First-principles data

Q: What does PBE give for tetragonal MnHfSr2O6 (#123) (remark: not the ground state)?
A: The total magnetic moment per formula unit is 3.00 μB.

Task: estimate the r2SCAN+rVV10 result for rhombohedral GaS (#166).
Answer: total magnetic moment per formula unit 0.00 μB

Task: estimate the r2SCAN result for monoclinic URh2Rb2S6 (#12).
Answer: total magnetic moment per formula unit 0.00 μB

Q: What does r2SCAN+rVV10 give for rhombohedral MoVLiO6 (#146)?
A: The total magnetic moment per formula unit is 0.00 μB.

Task: estimate the LDA (VWN) result for YMnF6 (Fm-3m) (remark: another spin order may be lower).
Answer: total magnetic moment per formula unit 4.0 μB

Q: What does PBEsol give for MnFeCo2As2 (Pmc21) (remark: another spin order may be lower)?
A: The total magnetic moment per formula unit is 5.25 μB.

Task: estimate the PBE result for DyIr4B4 (P42/n) (remark: 4f moments left out).
Answer: total magnetic moment per formula unit 0.00 μB

Task: estimate the r2SCAN+U result for rhombohedral K2FeSe2O6 (#166).
Answer: total magnetic moment per formula unit 0.00 μB

Task: estimate the r2SCAN result for rhombohedral Pt2Li (#166).
Answer: total magnetic moment per formula unit 0.00 μB

Task: estimate the r2SCAN result for FeAlSi (I4mm) (remark: the magnetic order is undecided).
Answer: total magnetic moment per formula unit 0.00 μB

Q: What does r2SCAN+rVV10 give for monoclinic In2LuTl3Se6 (#12)?
A: The total magnetic moment per formula unit is 0.00 μB.

Q: What does PBE give for monoclinic CuAgF8 (#12)?
A: The total magnetic moment per formula unit is 0.43 μB.